DFT results

rigid-ion Morse (force field) run on ordered Sn₀.₂₅Ge₀.₅Si₀.₂₅O₂ (space group Cmmm, orthorhombic) finished: cell volume = 233.8 Å³, number of atoms in the cell = 24
MACE-MPA-0 (machine-learned potential) run on Nb7Pt (space group I4/mmm) finished: cell volume V (16 atoms) = 284.1 Å³
r2SCAN meta-GGA run on Ta₃Sb₄ (space group I4/mmm, tetragonal) finished: volume of the conventional unit cell = 291.6 Å³, number of atoms in the cell = 14
PET-OMAD-S (machine-learned potential) run on Ca₂Pd₂Ag (space group C2/m, monoclinic) finished: volume of the unit cell = 211.7 Å³, number of formula units Z = 2, volume per atom = 21.17 Å³
DFT-LDA run on Cd₃SnPb₂As₃Sb₃ (space group Cm, monoclinic) finished: unit-cell volume (24 atoms) = 749.4 Å³, volume per atom = 31.23 Å³
DFT (PBEsol) run on Y₃Sc₇O₁₄ (space group Cm, monoclinic) finished: volume of the conventional unit cell (Z = 2) = 547.7 Å³
r2SCAN meta-GGA run on YScAl2N4 (space group Cm) finished: conventional cell volume = 175.9 Å³, number of formula units Z = 2
DFT (PBEsol) run on Sc3CoC4 (space group Immm) finished: volume of the conventional unit cell = 172.5 Å³, number of formula units Z = 2, volume per atom = 10.78 Å³
rev-vdW-DF2 run on ZrSn₂S₂Se₄ (space group C2/m, monoclinic) finished: cell volume (18 atoms) = 461.6 Å³, volume per atom = 25.65 Å³
r2SCAN meta-GGA run on GaTi₁₇O₃₆ (space group Cmmm, orthorhombic) finished: cell volume V = 1123 Å³, number of formula units Z = 2
HSE06 hybrid DFT run on Li₃PSe₄ (space group Pmn2₁, orthorhombic) finished: unit cell volume (16 atoms) = 371.0 Å³, volume per atom = 23.19 Å³
r2SCAN meta-GGA run on V₂MoO₈ (space group Cmm2, orthorhombic) finished: volume of the conventional unit cell (22 atoms) = 289.0 Å³, volume per atom = 13.13 Å³
r2SCAN meta-GGA run on Zn₂SeS (space group P3m1, trigonal) finished: unit cell volume = 169.1 Å³, number of formula units Z = 2, volume per atom = 21.14 Å³
MACE-MPA-0 (machine-learned potential) run on TiS (space group P-6m2) finished: cell volume = 29.93 Å³, number of formula units Z = 1
B3LYP run on NaAlTe2 (space group I4/mcm) finished: cell volume (16 atoms) = 503.4 Å³, volume per atom = 31.46 Å³
MACE-MPA-0 (machine-learned potential) run on RuAgO₄ (space group I-4, tetragonal) finished: volume of the unit cell = 241.7 Å³, number of atoms in the cell = 12